Calculated properties

[r2SCAN] PrNiHg [Cmcm] (remark: with spin-orbit coupling): E_compound − E_competing phases = 28 meV atom⁻¹